First-principles data

At the PBEsol level, scandium aluminum indium nitride (Sc3Al2InN6) in Cm shows a volume of the conventional unit cell of 252.1 Å³ and a number of formula units Z of 2.